tetragonal RuCo2PtSi2 (P4mm, No. 99) by r²SCAN (remark: another spin order may be lower) => magnetic moment 1.96 μB per formula unit
tetragonal Ag3AsS4 (I-42m, No. 121) by r²SCAN+rVV10 => magnetic moment 0.00 μB per formula unit
Pt8NiAu (P4/m) by MS-B86bl (remark: doubtful; another spin order may be lower) => magnetic moment 1.86 μB per formula unit
hexagonal V3ReS4Se4 (P-6m2, No. 187) by LDA (remark: another spin order may be lower) => magnetic moment 2.05 μB per formula unit